First-principles data

- ordered Ba0.5Sr0.5O2 [Cmmm, #65], -0.5% biaxial strain in the (100) plane: r2SCAN maximum first-shell Sr–neighbour separation r_max 2.722 Å, εzz (z normal to the (100) plane) 0.281 %